DFT results

Compound & Symmetry & Case & Theory & Antimony isomer shift referenced to InSb [mm/s] & Sb quadrupole interaction eQV_zz [mm/s] & Electric field gradient V_zz at Sb [×10²¹ V/m²] & Asymmetry parameter of the electric field gradient at Sb \\
\hline
Tl3YSb2Se6 & C2/m & 121Sb Mössbauer resonance & r²SCAN+rVV10 & -7.85 & 0.76 & -1.73 & 0.09 \\